DFT results

1. Sc2Mo (P4/nmm): DFT-r2SCAN Mo–Mo nearest-neighbor distance 2.67 Å, distance between the nearest scandium and molybdenum atoms 2.89 Å, Sc–Sc nearest-neighbor distance 3.21 Å
2. LaGaO3 (Pm-3m): DFT-PBEsol computed direct gap E_g,dir 3.569 eV [experiment: LaGaO3 (orthorhombic perovskite, Pnma): band gap = 4.4 eV]
3. Cs₂CaCrI₆ (C2/m): DFT-HSE06 maximum absolute site-projected moment within Cr spheres 3.73 μ_B
4. NiFeSe₂ (P4̄m2): r²SCAN+rVV10 maximum integrated spin magnetization within an atomic sphere 3.16 μ_B
5. BaAl₂GeO₆ (C2/c): DFT-r2SCAN electronic band gap at the r2SCAN level without SOC 4.75 eV
6. KLiPa₂Se₅ (I4/mcm): r²SCAN+rVV10 energy above the hull (EAH) 0.0 meV per atom, crystal binding energy relative to isolated atoms 4.93 eV atom⁻¹, D_calc 6.62 g cm⁻³, DFT+SOC formation energy -1.625 eV atom⁻¹
7. YPd₅Al₄ (P4/mmm), uniaxial [100] strain of +0.75%: DFT-r2SCAN volume per atom 15 Å³/atom
8. Sr(H2SO4)(HSO4)2 (P-1): r²SCAN+rVV10 average QTAIM charge of Sr 1.74 e, average QTAIM charge of H 0.68 e, average QTAIM charge of S 4.07 e, average QTAIM charge of O -1.39 e